DFT results

We ran GFN1-xTB (tight binding) on Pb₅Se₄Te in R3̄m (external pressure of 6 GPa) and found that its lowest zone-center optical phonon frequency (negative if imaginary) is 32.35 cm⁻¹.